DFT results

Mg4TeS3 in Cm
functional: HSE06
unit-cell volume (16 atoms): 402.1 Å³
volume per atom: 25.13 Å³

Fr6H2BrCl3 in Cm
functional: HISS
unit cell volume (Z = 2): 1025 Å³

Sc2InGaN4 in #65
functional: r2SCAN+rVV10
unit cell volume: 180.2 Å³
number of formula units Z: 2

KMnS2 in #15
functional: r2SCAN+rVV10
conventional cell volume (16 atoms): 410.6 Å³

Sc3Ir2Sn in P4/mmm
functional: PBEsol
volume of the unit cell: 109.2 Å³
number of atoms in the cell: 6

HfZr3O8 in #121
functional: PBE
unit-cell volume: 275.8 Å³
number of formula units Z: 2

ZrVAg in #129
functional: PBEsol
conventional cell volume (6 atoms): 103.4 Å³

RuC2 in #71
functional: r2SCAN+rVV10
volume of the unit cell: 55.44 Å³
number of formula units Z: 2

TiVCo2Si2 in P21/m
functional: PET-OMat-S (machine-learned potential)
conventional cell volume: 150.4 Å³
number of atoms in the cell: 12

MgCdTe2 in #123
functional: HSEsol
conventional cell volume: 105.5 Å³
number of formula units Z: 1

Ca4Ni11FeO16 in P-1
functional: r2SCAN+U
unit cell volume (Z = 1): 325.8 Å³
volume per atom: 10.18 Å³

CdSbSe2I in #12
functional: r²SCAN
conventional cell volume: 594.8 Å³
number of formula units Z: 4

Hf2PtNiGe2 in #160
functional: HSE06
unit cell volume (hexagonal axes, Z = 3): 322.0 Å³
volume per atom: 17.89 Å³

HfInGa2 in #63
functional: r²SCAN
volume of the unit cell: 607.4 Å³
number of atoms in the cell: 32

Si3C in #44
functional: HSE06
unit cell volume: 237.8 Å³
number of formula units Z: 4

Ba3NdCoO6 in #167
functional: PBE+U
unit cell volume (hexagonal axes): 1081 Å³
number of atoms in the cell: 66

YInS2 in #160
functional: PBEsol
volume of the unit cell (hexagonal axes, Z = 3): 295.7 Å³
volume per atom: 24.64 Å³

Ag4CaBi2 in #166
functional: PET-OMat-S (machine-learned potential)
cell volume V (hexagonal axes, Z = 3): 498.8 Å³

HfNb4C5 in R-3m
functional: PET-OMat-S (machine-learned potential)
unit cell volume (hexagonal axes, Z = 3): 348.9 Å³

Ta2Cu3IrAl2 in P4mm
functional: MACE-MPA-0 (machine-learned potential)
conventional cell volume (8 atoms): 113.3 Å³

NiCoO2 in #166
functional: r²SCAN
conventional cell volume (hexagonal axes): 110.8 Å³
number of formula units Z: 3

Ca4Mg6Zn3In in #1
functional: r²SCAN
volume of the unit cell: 350.5 Å³
number of atoms in the cell: 14

LiCdAlTe3 in #8
functional: PET-MAD-S 1.6 (machine-learned potential)
conventional cell volume: 378.0 Å³
number of formula units Z: 2

MoW6Al in #166
functional: r2SCAN+SOC
cell volume (hexagonal axes): 376.9 Å³
number of atoms in the cell: 24